Task: estimate the r²SCAN result for monoclinic Y2Pd2Ga3 (C2/m, No. 12).
Answer: yttrium 4d density of states at the Fermi energy per eV per yttrium atom 0.77, palladium 4d density of states at the Fermi energy per eV per palladium atom 0.18, gallium 4s density of states at the Fermi energy per eV per gallium atom 0.041 and gallium 4p density of states at the Fermi energy per eV per gallium atom 0.37

Task: estimate the HSE result for monoclinic SrCuBSe3 (P2_1, No. 4).
Answer: E_form -0.87 eV/atom

Q: What does r²SCAN+rVV10 give for monoclinic AuBiSb2 (C2/m, No. 12)?
A: The Bader partial charge averaged over Au sites is -0.61 e, the Bader partial charge averaged over Bi sites is 0.44 e and the Bader partial charge averaged over Sb sites is 0.08 e.

Task: estimate the r²SCAN+rVV10 result for C24H34Cl4N2O4Ti (P-1).
Answer: energy above the convex hull 159 meV per atom, E_coh 4.63 eV/atom and volumetric mass density 1.50 g/cm^3

Task: estimate the r²SCAN+U result for trigonal RbLiNpCl6 (P-31c, No. 163).
Answer: shortest Li–Cl distance 2.60 Å, shortest Np–Cl distance 2.62 Å and shortest Rb–Cl distance 3.30 Å

Q: What does r²SCAN give for a neutral Pt interstitial in Y8Pt3PSe4 (R-3m) (32-atom cell, from the pure elements) (remark: doubtful: it includes the strain energy of another functional's geometry)?
A: The E_form is 1.09 eV.

Q: What does r²SCAN give for SrNi4C2 (Cmmm)?
A: The number of 3d electrons per nickel atom in filled states is 8.7, the DOS-weighted average of E − E_F over occupied Ni 3d states is -2.47 eV, the number of 2p electrons per carbon atom in filled states is 3.6 and the DOS-weighted average of E − E_F over occupied C 2p states is -4.74 eV.

Task: estimate the r²SCAN result for trigonal Zr3Tc2Zn (P-3m1, No. 164).
Answer: total magnetic moment per atom 0.00 Bohr magnetons per atom

Q: What does r²SCAN give for tetragonal Cu2GaBS4 (I-4, No. 82)?
A: The max. EO coefficient r_ij is 2.15 pm/V, the maximum electro-optic figure of merit n³r is 44.2 pm/V and the largest electro-optic n³r normalised to the permittivity along the field is 4.66 pm/V.

Q: What does r²SCAN shifted to the HSE06 gap give for BiCuOS (C2221)?
A: The calculated absorption onset energy minus bandgap is 0.40 eV, the photon energy at which the direct absorption coefficient reaches 10 μm⁻¹ is 3.05 eV, the direct absorption coefficient at 589 nm is 0.85 per μm and the maximum theoretical PV efficiency for a 0.5-micrometer-thick absorber (direct absorption only) is 16.5 %.

Q: What does HSE give for TlGe3TaO9 (P-6c2)?
A: The calculated bandgap is 5.34 eV.

Task: estimate the r²SCAN result for orthorhombic Ti4FeN2 (Cmcm, No. 63).
Answer: single-crystal elastic constant C44 127 GPa, single-crystal elastic constant C55 148 GPa and single-crystal elastic constant C66 158 GPa

Q: What does r²SCAN give for monoclinic Ag2CdGeSeTe3 (Cm, No. 8)?
A: The lowest optical-branch frequency at the BZ center (negative for an imaginary mode) is 26.99 cm^-1.

Task: estimate the HSE result for PdTa3S6 (P63/mcm).
Answer: maximum absolute site-projected moment within Pd spheres 0.63 μ_B

Q: What does r²SCAN+rVV10 give for monoclinic Cs3CePm2S6 (C2/m, No. 12) (remark: 4f levels left out)?
A: The energy above the convex hull is 3 meV per atom, the volumetric mass density is 4.60 g/cm^3 and the total magnetization excluding the 4f moments of promethium is 1 μB per formula unit.

Q: What does r²SCAN give for tetragonal Cu4Zn4Al (I4/mmm, No. 139)?
A: The modulus of the zinc nuclear quadrupole coupling e²Qq/h is 2.58 MHz, the highest-frequency Zn NQR line is 0.760 MHz, the zz component of the Al electric-field-gradient tensor in its principal axis system is 0.47 ×10²¹ V/m², the asymmetry parameter of the electric field gradient at Al is 0.00, the modulus of the aluminum nuclear quadrupole coupling e²Qq/h is 1.68 MHz and the highest-frequency Al NQR line is 0.505 MHz.

Task: estimate the SevenNet-0 (machine-learned potential) result for rhombohedral ScGaN2 (R-3m, No. 166) (in the InGaN2 lattice) (remark: without LO-TO splitting).
Answer: highest phonon wavenumber at q = 0 (without LO–TO splitting) 570 cm^-1

Task: estimate the HSE result for a pair made of a lithium-for-gallium substitution and a fluorine-for-nitrogen substitution (Li_Ga–F_N) in GaN (remark: shallow levels aren't counted).
Answer: q_max (most positive stable charge) 1 e and lower limit of the stable charge-state range 0 e

Task: estimate the r²SCAN+rVV10 result for monoclinic CsNaAgI3 (P2_1/m, No. 11).
Answer: calculated lowest direct bandgap including spin-orbit interaction 2.65 eV

Task: estimate the MS-B86bl result for YTiInAl (P4mm) (remark: not the ground state).
Answer: DOS within ~0.2 eV of E_F 0.496 states/eV per atom, mean Fermi speed 3.435 10⁵ m/s, spin polarization near the Fermi level 4.63 % and largest single-site spin moment (m_max) 1.023 μ_B

Task: estimate the MACE-MPA-0 (machine-learned potential) result for NiAg2Sn3 (P3m1).
Answer: volume per atom 21.7 Å³ per atom

Task: estimate the vdW-DF3-opt2 result for orthorhombic LaYCu4Si4 (Cmmm, No. 65).
Answer: volume per atom 16.2 Å³ per atom

Task: estimate the r²SCAN+rVV10 result for monoclinic Sr4ZnN (C2/m, No. 12).
Answer: energy above the convex hull 101 meV per atom, E_coh 2.70 eV/atom and volumetric mass density 3.38 g/cm^3

Task: estimate the HSE result for SnSiO4 (I-4).
Answer: E_form -2.12 eV/atom